| Crystal | Space group | Functional | Remark | r2SCAN anisotropy ratio (max/min) of the lattice thermal conductivity κ<sub>L</sub> at 300 K | Smallest principal value of the lattice thermal conductivity tensor at 300 K calculated with the r²SCAN functional [W/m-K] | r2SCAN BTE lattice thermal conductivity at 300 K, averaged over x, y and z [W/m-K] |
|---|---|---|---|---|---|---|
| strontium iron oxide SrFeO<sub>4</sub> | No. 88 | Boltzmann equation in r²SCAN | without scattering by spins | 1.59 | 1.42 | 1.98 |